Q: What does r²SCAN+rVV10 give for CrTa2Se6 in C2/m?
A: The volume of the conventional unit cell is 408.4 Å³ and the number of formula units Z is 2.

Q: What does HSE06 give for CsFeF6 in R-3?
A: The unit-cell volume (hexagonal axes) is 439.9 Å³, the number of atoms in the cell is 24 and the volume per atom is 18.33 Å³.

Q: What does revPBE+D3 give for Ba3Gd2P4S16 in Pbcn?
A: The cell volume V (Z = 4) is 2395 Å³.

Task: estimate the rev-vdW-DF2 result for ZrZnAl2 in Cmmm.
Answer: unit cell volume (8 atoms) 134.3 Å³

Task: estimate the r²SCAN+rVV10 result for AlB3O6 in P-31m.
Answer: unit cell volume 150.0 Å³ and number of formula units Z 2

Task: estimate the SevenNet-l3i5 (machine-learned potential) result for Cu2ZnSiO4 in I-4.
Answer: volume of the conventional unit cell 186.2 Å³, number of formula units Z 2 and volume per atom 11.64 Å³

Q: What does r2SCAN give for Hf2(CN2)N2 in P-3m1?
A: The unit cell volume (Z = 1) is 85.89 Å³.

Q: What does r2SCAN give for SrV2O6 in C2/m?
A: The cell volume V (18 atoms) is 235.6 Å³ and the volume per atom is 13.09 Å³.

Q: What does HSE06 give for Z-phase NbCrN?
A: The conventional cell volume (Z = 2) is 65.24 Å³.

Task: estimate the PBEsol result for Ta2RuCoNi4 in Cmmm.
Answer: volume of the conventional unit cell (16 atoms) 196.0 Å³

Q: What does r²SCAN+rVV10 give for CaZnGe in P63/mmc?
A: The cell volume is 127.8 Å³ and the number of atoms in the cell is 6.

Task: estimate the r²SCAN+rVV10 result for NbFeNiGa in I-4m2.
Answer: volume of the unit cell 104.6 Å³ and number of formula units Z 2